We ran r²SCAN on the Mg-Cu-Au compound MgCuAu6 in P4/mmm, tetragonal and found that its states at Fermi level with spin-orbit coupling is 0.32 per eV per atom.
When Sr2Pt6SnSi (strontium platinum tin silicide) in C2/m, monoclinic is calculated with r²SCAN, the states at Fermi level with spin-orbit coupling is 0.30 per eV per atom.